Ti5Pb in Cmmm / PBEsol / D(E) averaged from about 0.2 eV below to about 0.2 eV above EF: 1.265 states/eV per atom / GH: 48.53 GPa / Young's modulus (Voigt–Reuss–Hill average): 127.5 GPa / polycrystalline Poisson's ratio ν (Hill average): 0.314 / longitudinal sound velocity vl (polycrystalline): 5.054 km/s / isotropic aggregate VS: 2.634 km/s
D022 Pt3V, ε_biax = +2% in the (100) plane / PBEsol / D(E) averaged from about 0.2 eV below to about 0.2 eV above EF: 0.920 states/eV per atom / ⟨vF⟩: 3.163 10⁵ m/s / spin polarization ratio near the Fermi energy: 26.83 % / highest spin magnetic moment among all atomic sites: 0.574 Bohr magnetons / total energy per atom referenced to zero strain: 11.20 meV/atom / average in-plane stress (tensile positive): 6.140 GPa [experiment: unstrained Pt3V (phase not stated): ordered moment 1 μB (for V, 1.7 K, atomically ordered)]
tetragonal SnRuCa in P4/nmm, (100) surface plane, 6.8 Å thick film / r2SCAN+rVV10 / D(E) averaged from about 0.2 eV below to about 0.2 eV above EF: 0.693 states/eV per atom
ZrTiV2N2 in Pm / r2SCAN / D(E) averaged from about 0.2 eV below to about 0.2 eV above EF: 0.504 states/eV per atom / unscreened plasma energy averaged over polarisation directions: 2.582 eV / ⟨ρλ⟩ (orientational average): 19.34 10⁻¹⁶ Ω m²
tetragonal Ag5ZrLu4 in P4/mmm / PBEsol / D(E) averaged from about 0.2 eV below to about 0.2 eV above EF: 0.775 states/eV per atom
trigonal RuNb2 in P-3m1, (11-20) surface plane, 6.7 Å thick film / vdW-DF2 (remark: doubtful) / D(E) averaged from about 0.2 eV below to about 0.2 eV above EF: 0.970 states/eV per atom
tetragonal CuLaSb in I41md / r2SCAN / D(E) averaged from about 0.2 eV below to about 0.2 eV above EF: 0.649 states/eV per atom / unscreened plasma energy averaged over polarisation directions: 2.727 eV / free-carrier plasma energy in the ab plane: 2.936 eV / bare c-axis plasma frequency ωp,c: 2.251 eV / ⟨ρλ⟩ (orientational average): 22.52 10⁻¹⁶ Ω m² / bulk resistivity × MFP, basal plane: 19.43 10⁻¹⁶ Ω m²
tetragonal BiPd6Zr in P4/mmm / PBEsol (remark: doubtful) / D(E) averaged from about 0.2 eV below to about 0.2 eV above EF: 0.416 states/eV per atom
tetragonal Bi2SnHg in I-42d / r2SCAN / D(E) averaged from about 0.2 eV below to about 0.2 eV above EF: 0.133 states/eV per atom
tetragonal CuSrGe3 in I4mm / OFR2 / D(E) averaged from about 0.2 eV below to about 0.2 eV above EF: 0.224 states/eV per atom
rhombohedral ZrYP2 in R-3m / r2SCAN / D(E) averaged from about 0.2 eV below to about 0.2 eV above EF: 0.373 states/eV per atom / ⟨vF⟩: 6.512 10⁵ m/s
rhombohedral TiSc2N2 in R-3m / PBEsol / D(E) averaged from about 0.2 eV below to about 0.2 eV above EF: 0.410 states/eV per atom / GH: 48.09 GPa / Young's modulus (Voigt–Reuss–Hill average): 129.6 GPa / elastic stiffness coefficient c11: 329.2 GPa / elastic stiffness coefficient c12: 76.14 GPa / elastic stiffness coefficient c13: 49.69 GPa
orthorhombic Cu2Te in Cmcm, ε_biax = +1% in the (010) plane / r2SCAN+D4+SOC / D(E) averaged from about 0.2 eV below to about 0.2 eV above EF: 0.409 states/eV per atom / total energy per atom referenced to zero strain: 0.548 meV/atom / average in-plane stress (tensile positive): 0.399 GPa
monoclinic Ba6PN2 in C2/m, (010) surface plane, 4.1 Å thick film / TM / D(E) averaged from about 0.2 eV below to about 0.2 eV above EF: 0.531 states/eV per atom
LaYCu2 in P4/mmm / r2SCAN / D(E) averaged from about 0.2 eV below to about 0.2 eV above EF: 0.742 states/eV per atom / unscreened plasma energy averaged over polarisation directions: 5.010 eV / free-carrier plasma energy in the ab plane: 5.274 eV / bare c-axis plasma frequency ωp,c: 4.433 eV / ⟨ρλ⟩ (orientational average): 11.44 10⁻¹⁶ Ω m² / bulk resistivity × MFP, basal plane: 10.31 10⁻¹⁶ Ω m²
tetragonal PtIr5 in P4/mmm / r2SCAN / D(E) averaged from about 0.2 eV below to about 0.2 eV above EF: 0.977 states/eV per atom / unscreened plasma energy averaged over polarisation directions: 8.535 eV / free-carrier plasma energy in the ab plane: 8.936 eV / bare c-axis plasma frequency ωp,c: 7.670 eV / ⟨ρλ⟩ (orientational average): 4.505 10⁻¹⁶ Ω m² / bulk resistivity × MFP, basal plane: 4.061 10⁻¹⁶ Ω m²
orthorhombic Nb6TaZr in Amm2, [001]–[010] shear strain: +2.4% / r2SCAN / D(E) averaged from about 0.2 eV below to about 0.2 eV above EF: 1.429 states/eV per atom / total energy per atom referenced to zero strain: 0.735 meV/atom / tangential stress: 0.527 GPa
orthorhombic GeNb3C3Sn in Amm2 / PBEsol / D(E) averaged from about 0.2 eV below to about 0.2 eV above EF: 0.393 states/eV per atom / GH: 28.14 GPa / Young's modulus (Voigt–Reuss–Hill average): 78.82 GPa / polycrystalline Poisson's ratio ν (Hill average): 0.401 / longitudinal sound velocity vl (polycrystalline): 5.177 km/s / isotropic aggregate VS: 2.107 km/s
cubic GaCuZr6 in Pm-3 / HSE06 / D(E) averaged from about 0.2 eV below to about 0.2 eV above EF: 0.833 states/eV per atom
monoclinic IrZr2P in P21/m, (010) surface plane, 3.8 Å thick film / PBEsol / D(E) averaged from about 0.2 eV below to about 0.2 eV above EF: 0.832 states/eV per atom
trigonal Bi2Zn2TlRb in P-3m1 / r2SCAN / D(E) averaged from about 0.2 eV below to about 0.2 eV above EF: 0.074 states/eV per atom / GH: 14.71 GPa / Young's modulus (Voigt–Reuss–Hill average): 36.97 GPa / elastic stiffness coefficient c11: 64.65 GPa / elastic stiffness coefficient c12: 27.21 GPa / elastic stiffness coefficient c13: 12.76 GPa
orthorhombic Co3Rh2 in Fmmm, at a pressure of 5 GPa / r2SCAN / D(E) averaged from about 0.2 eV below to about 0.2 eV above EF: 1.093 states/eV per atom / spin polarization ratio near the Fermi energy: -49.37 % / highest spin magnetic moment among all atomic sites: 2.045 Bohr magnetons
cubic PtZr3 in Pm-3n, cell parameters taken from Ti3Pt / HSE06 / D(E) averaged from about 0.2 eV below to about 0.2 eV above EF: 0.726 states/eV per atom
tetragonal MoW2 in I4/mmm, (001) surface plane, 9.4 Å thick film / r2SCAN / D(E) averaged from about 0.2 eV below to about 0.2 eV above EF: 1.030 states/eV per atom